Computed values

USi3 (Pm-3m) by MS2 => spin moment at the U site 0.00 μB